Calculated properties

1. Fe(110) on Y2SiO5(001) (X2 oxyorthosilicate structure): r²SCAN+rVV10 with HSE06 band edges electron barrier 2.90 eV
2. WAl (P4/nmm, #129): AM05 density of states within about 0.4 eV of the Fermi level 0.493 states/eV per atom, Drude plasma energy (mean over directions) 4.548 eV, Drude plasma energy (in the basal plane) 5.074 eV, Drude plasma energy (along c) 3.251 eV, resistivity times mean free path, ρλ (mean over directions) 13.57 10⁻¹⁶ Ω m², resistivity times mean free path, ρλ (in the basal plane) 10.98 10⁻¹⁶ Ω m²
3. RbCr3S3 (P63/m): HSE06 theoretical least direct gap 1.87 eV
4. C$_{8}$H$_{5}$F$_{3}$N$_{2}$ (P3$_{2}$, #145): r²SCAN+rVV10 shifted to the HSE06 gap refractive index at 589 nm (across c) 1.87, refractive index at 589 nm (along c) 1.63
5. TiF$_{3}$ (Cmmm, #65): HSE06 theoretical least direct gap 2.43 eV
6. TaNi$_{2}$ (P6/mmm, #191), with the lattice vectors of MoNi$_{2}$: GGA-PBEsol theoretical band gap 0.00 eV
7. BaSnO$_{3}$ (C2/c, #15): r²SCAN electrons per atom (filled shells, Ba 5p) 5.9, band centre from the valence band top (filled shells, Ba 5p) -10.46 eV, electrons per atom (filled shells, Sn 5s) 0.7, band centre from the valence band top (filled shells, Sn 5s) -5.98 eV, electrons per atom (filled shells, Sn 5p) 0.9, band centre from the valence band top (filled shells, Sn 5p) -3.35 eV
8. amorphous Si81Zr19 oxynitride with 65% N: r²SCAN+rVV10 (remark: a learned potential made the glass; this method failed its lab check; its conductivities tend to be low) Allen-Feldman thermal conductivity (100 K) 0.411 W/(m K), Allen-Feldman thermal conductivity (150 K) 0.627 W/(m K), Allen-Feldman thermal conductivity (200 K) 0.791 W/(m K), Allen-Feldman thermal conductivity (250 K) 0.915 W/(m K), Allen-Feldman thermal conductivity (400 K) 1.14 W/(m K), Allen-Feldman thermal conductivity (500 K) 1.22 W/(m K)
9. Cu2Au4Al3 (C2/c): r²SCAN plasma frequency 5.82 eV, rms Fermi velocity 8.85 ×10⁵ m/s, resistivity times mean free path 13.4 ×10⁻¹⁶ Ω m², lowest plasma frequency 5.18 eV, highest plasma frequency 6.67 eV, resistivity times mean free path along best axis 10.4 ×10⁻¹⁶ Ω m²
10. Ba$_{4}$SrAu$_{4}$ (C2/m, #12): r²SCAN elastic constant (C11) 32.0 GPa, elastic constant (C12) 18.1 GPa, elastic constant (C13) 17.5 GPa, elastic constant (C22) 37.3 GPa, elastic constant (C23) 14.6 GPa, elastic constant (C33) 40.2 GPa
11. CaCdMo$_{2}$O$_{8}$ (I$\bar{4}$, #82): GGA-PBEsol (remark: doubtful) hole mass (harmonic mean over directions) 2.191 m_e
12. Pb2CoTeO6 (C2/m), neutral Pb vacancy, 30-atom cell: MVS net spin moment of the cell 11 μB, largest spin moment on one atom 3.027 μB
13. CrGeTe$_{6}$ (C2/m, #12): r²SCAN+rVV10 resistivity times mean free path along worst axis 145 ×10⁻¹⁶ Ω m², spin polarisation of current 6 %
14. KSmB$_{12}$ (Fm$\bar{3}$m, #225), (100) face: GGA-PBEsol surface energy 2.52 J/m2
15. Al$_{3}$AsSe$_{3}$ (Cm, #8): r²SCAN+rVV10 and r²SCAN (remark: signs depend on the cell's orientation) piezoelectric stress coefficient (e31) 0.07 C/m², piezoelectric stress coefficient (e32) 0.05 C/m², piezoelectric stress coefficient (e33) 0.05 C/m², piezoelectric stress coefficient (e35) -0.06 C/m²
16. Cs$_{2}$NaCdF$_{6}$ (Fm$\bar{3}$m, #225): HSE06 lowest optical phonon at the zone centre (negative if imaginary) -109.9 cm⁻¹
17. Pd3Te (Fm-3m): r²SCAN theoretical band gap 0.00 eV; vs experiment: Pd3Te (phase not stated): band gap 0 eV (a metal, no gap)
18. Ga$_{6}$NP$_{4}$As (P3m1, #156), P = 10 GPa: HSE06 (remark: doubtful: the run may have ended in a false, metastable or unconverged electronic or spin state) theoretical band gap 0.21 eV
19. ordered MnTe$_{0.5}$Se$_{1.5}$ (P$\bar{3}$m1, #164): r²SCAN+rVV10 states at Fermi level with spin-orbit coupling 0.34 per eV per atom
20. C$_{16}$H$_{12}$K$_{2}$N$_{4}$O$_{22}$U (P$\bar{1}$, #2): r²SCAN+U nearest neighbours (O–H) 0.98 Å, nearest neighbours (C–O) 1.22 Å, nearest neighbours (C–N) 1.33 Å, nearest neighbours (U–O) 1.77 Å, nearest neighbours (K–O) 2.75 Å
21. Nd$_{2}$MoO$_{4}$(SeO$_{3}$)$_{2}$ (P$\bar{1}$, #2): r²SCAN mean electron mass 8.00 m_e
22. amorphous Co76B13Zr11: r²SCAN (remark: a learned potential made the glass) harmonic heat capacity (100 K) 0.225 J/(g K), harmonic heat capacity (150 K) 0.305 J/(g K), harmonic heat capacity (200 K) 0.350 J/(g K), harmonic heat capacity (250 K) 0.377 J/(g K), harmonic heat capacity (300 K) 0.395 J/(g K), harmonic heat capacity (400 K) 0.414 J/(g K)
23. Ba$_{3}$Ga$_{4}$O$_{9}$ (P$\bar{1}$, #2): HSE06 theoretical least direct gap 4.74 eV, theoretical band gap with spin-orbit coupling 4.68 eV
24. CaAg$_{4}$Al$_{8}$ (I4/mmm, #139), (321) face: r²SCAN surface energy 0.95 J/m2